Simulation summary

BiScO3 in R3c / DFT-r2SCAN / magnetic moment: 0.00 μB/formula unit
MnAu3Ga in P21/m, monoclinic / DFT-r2SCAN (remark: another spin order may be lower) / magnetic moment: 4.36 μB/formula unit
Th2Pd2P in I4/mmm / r²SCAN+rVV10 / magnetic moment: 0.00 μB/formula unit
MgCoO2 in P3m1, trigonal / DFT-r2SCAN (remark: not the ground state) / magnetic moment: 3.00 μB/formula unit
Au2IrO3 in Pmn21 / DFT-r2SCAN (remark: the magnetic order is undecided) / magnetic moment: 0.08 μB/formula unit
GdH3 in P63/mmc / WC (remark: other calculations of this phase find no net moment) / magnetic moment: 6.99 μB/formula unit
K2TiMoO6 in P4mm, tetragonal / DFT-r2SCAN / magnetic moment: 0.00 μB/formula unit
Rh4CoNi5 in C2/m, monoclinic / DFT (LDA) / magnetic moment: 5.12 μB/formula unit
CaMnIrO4 in P2/m, monoclinic / DFT-r2SCAN (remark: another spin order may be lower) / magnetic moment: 4.00 μB/formula unit
Na4Zn3Se5 in Pnma, orthorhombic / DFT-r2SCAN / magnetic moment: 0.00 μB/formula unit
K3NaLa4O8 in R3m, rhombohedral / DFT-r2SCAN / magnetic moment: 0.00 μB/formula unit
Y3Fe7B2 in P63/mmc, hexagonal / DFT-r2SCAN / magnetic moment: 13.17 μB/formula unit